Calculated properties

When hexagonal Ti₃Hf₄ (P6₃/m) is calculated with r²SCAN, the average partial charge on hafnium by Bader partitioning is -0.28 e and the average partial charge on titanium by Bader partitioning is 0.38 e.
When CoPuO4 (Cmmm) is calculated with r2SCAN+U, the average partial charge on cobalt by Bader partitioning is 1.49 e, the average partial charge on plutonium by Bader partitioning is 2.70 e and the average partial charge on oxygen by Bader partitioning is -1.05 e.
When monoclinic C₃H₁₂Ga₂N₂Se₇ (P2₁) is calculated with r2SCAN+rVV10, the average partial charge on nitrogen by Bader partitioning is -1.13 e, the average partial charge on hydrogen by Bader partitioning is 0.26 e, the average partial charge on gallium by Bader partitioning is 1.06 e, the average partial charge on carbon by Bader partitioning is 0.19 e and the average partial charge on selenium by Bader partitioning is -0.51 e.
When tetragonal CuIr₃Y₂Ge₄ (P-4m2) is calculated with r²SCAN, the average partial charge on yttrium by Bader partitioning is 1.81 e, the average partial charge on iridium by Bader partitioning is -1.39 e, the average partial charge on copper by Bader partitioning is -0.02 e and the average partial charge on germanium by Bader partitioning is 0.15 e.
We ran r²SCAN on Hf6ZnIn (P4/mmm) and found that its average partial charge on hafnium by Bader partitioning is 0.41 e, its average partial charge on zinc by Bader partitioning is -1.17 e and its average partial charge on indium by Bader partitioning is -1.31 e.
We ran r²SCAN on monoclinic Au₅Cu₂La₅ (C2/m) and found that its average partial charge on lanthanum by Bader partitioning is 1.52 e, its average partial charge on copper by Bader partitioning is -0.42 e and its average partial charge on gold by Bader partitioning is -1.35 e.
We ran r²SCAN on hexagonal AlAu₂Mg₃Y₃ (P-62m) and found that its average partial charge on yttrium by Bader partitioning is 1.62 e, its average partial charge on magnesium by Bader partitioning is 1.34 e, its average partial charge on gold by Bader partitioning is -2.86 e and its average partial charge on aluminum by Bader partitioning is -3.18 e.
We ran r²SCAN on hexagonal PtLaSi (P-6m2) and found that its average partial charge on lanthanum by Bader partitioning is 1.65 e, its average partial charge on platinum by Bader partitioning is -1.73 e and its average partial charge on silicon by Bader partitioning is 0.08 e.
When ZrPd6Ag (P4/mmm) is calculated with r²SCAN, the average partial charge on zirconium by Bader partitioning is 1.84 e, the average partial charge on palladium by Bader partitioning is -0.33 e and the average partial charge on silver by Bader partitioning is 0.12 e.
When orthorhombic GaAg₅Sr₆ (Immm) is calculated with r²SCAN, the average partial charge on strontium by Bader partitioning is 1.29 e, the average partial charge on silver by Bader partitioning is -1.24 e and the average partial charge on gallium by Bader partitioning is -1.51 e.
When tetragonal ZrYP₂ (P4/mmm) is calculated with r²SCAN, the average partial charge on yttrium by Bader partitioning is 1.77 e, the average partial charge on zirconium by Bader partitioning is 1.81 e and the average partial charge on phosphorus by Bader partitioning is -1.79 e.
We ran r2SCAN+rVV10 on Sr2SeAt2 (P-3m1) and found that its average partial charge on strontium by Bader partitioning is 1.50 e, its average partial charge on selenium by Bader partitioning is -1.53 e and its average partial charge on astatine by Bader partitioning is -0.74 e.
We ran r²SCAN on tetragonal ZnPtRuNb (I-4m2) and found that its average partial charge on niobium by Bader partitioning is 1.46 e, its average partial charge on ruthenium by Bader partitioning is -0.57 e, its average partial charge on platinum by Bader partitioning is -1.19 e and its average partial charge on zinc by Bader partitioning is 0.30 e.
When orthorhombic IrV₂Si (Immm) is calculated with r²SCAN, the average partial charge on vanadium by Bader partitioning is 0.79 e, the average partial charge on iridium by Bader partitioning is -1.77 e and the average partial charge on silicon by Bader partitioning is 0.19 e.
We ran r²SCAN on hexagonal SnZrHfN (P-6m2) and found that its average partial charge on hafnium by Bader partitioning is 1.59 e, its average partial charge on zirconium by Bader partitioning is 1.42 e, its average partial charge on tin by Bader partitioning is -1.01 e and its average partial charge on nitrogen by Bader partitioning is -1.99 e.
When hexagonal MnWP₂ (P6₃/mmc) is calculated with r²SCAN, the average partial charge on tungsten by Bader partitioning is 0.99 e, the average partial charge on manganese by Bader partitioning is 0.84 e and the average partial charge on phosphorus by Bader partitioning is -0.91 e.